First-principles data

Calculations on Mg4VS5 (No. 87) with r2SCAN+rVV10 yield a volume of the conventional unit cell of 343.4 Å³ and a number of atoms in the cell of 20.
With r2SCAN+rVV10, we obtain for La4NiSb5 (P1) a cell volume V of 331.1 Å³, a number of atoms in the cell of 10 and a volume per atom of 33.11 Å³.
Calculations on Ba4TiSn3O12 (No. 229) with rigid-ion Morse (force field) yield a cell volume V (40 atoms) of 549.0 Å³ and a volume per atom of 13.73 Å³.
Calculations on CuInSnS4 (No. 74) with DFT-r2SCAN yield a volume of the unit cell of 582.4 Å³, a number of atoms in the cell of 28 and a volume per atom of 20.80 Å³.
With optB88-vdW, we obtain for Er2CdS4 spinel a conventional cell volume (56 atoms) of 1397 Å³ and a volume per atom of 24.94 Å³.
With DFT-HSE06, we obtain for CuAg3Si2Se6 (No. 1) a unit cell volume of 287.8 Å³, a number of formula units Z of 1 and a volume per atom of 23.98 Å³.
Calculations on Fe2OCl4 (No. 2) with r2SCAN+U yield a unit cell volume (7 atoms) of 184.0 Å³.
Calculations on TaVCN (No. 160) with DFT-PBEsol yield a conventional cell volume (hexagonal axes) of 117.7 Å³ and a number of formula units Z of 3.
Calculations on TiSb2O5 (No. 60) with DFT-r2SCAN yield a unit-cell volume of 460.5 Å³, a number of formula units Z of 4 and a volume per atom of 14.39 Å³.
With DFT-PBEsol, we obtain for NbIr (No. 65) a cell volume V (8 atoms) of 125.3 Å³.
With MS-B86bl, we obtain for TaNiSi2 (Cmcm) (remark: doubtful: it relaxed to a cell whose proportions differ from the given one's by over 8%) a cell volume V (Z = 4) of 216.3 Å³.
Calculations on NbTaWMo (No. 47) with rSCAN yield a unit cell volume of 66.94 Å³ and a number of formula units Z of 1.
Calculations on As (No. 221) with r2SCAN+rVV10 yield a unit cell volume of 19.67 Å³ and a number of atoms in the cell of 1.
With DFT-r2SCAN, we obtain for Ba2La3Cu2CmO10 (No. 38) a unit cell volume (36 atoms) of 540.7 Å³.
With DFT-r2SCAN, we obtain for RuPt3 (No. 123) a conventional cell volume (Z = 1) of 59.32 Å³.
With DFT-r2SCAN, we obtain for AlS (No. 58) a conventional cell volume of 185.4 Å³ and a number of formula units Z of 4.
With DFT-r2SCAN, we obtain for double perovskite Sr2GaTaO6 (No. 225) a unit-cell volume of 491.6 Å³ and a number of formula units Z of 4.
Calculations on Nb3Mo2VC2N4 (No. 8) with r2SCAN+rVV10 yield a volume of the conventional unit cell (Z = 2) of 248.6 Å³.
Calculations on zinc blende SiGe (No. 216) with MACE-MPA-0 (machine-learned potential) yield a unit-cell volume of 173.6 Å³ and a number of formula units Z of 4.
With DFT-PBE, we obtain for Sr2Hg4CdSn (No. 166) a volume of the unit cell (hexagonal axes) of 672.5 Å³ and a number of atoms in the cell of 24.
Calculations on SrZn (No. 63) with DFT-PBEsol yield a unit cell volume of 240.5 Å³, a number of atoms in the cell of 8 and a volume per atom of 30.07 Å³.
With MACE-MPA-0 (machine-learned potential), we obtain for MnFeCo6 (No. 123) a unit cell volume of 90.07 Å³ and a number of atoms in the cell of 8.
With r2SCAN+rVV10, we obtain for Rb2Y2TeSe3 (No. 156) a unit cell volume of 253.5 Å³, a number of formula units Z of 1 and a volume per atom of 31.69 Å³.
Calculations on CaNiAs (No. 194) with DFT-r2SCAN yield a unit-cell volume of 115.8 Å³ and a number of formula units Z of 2.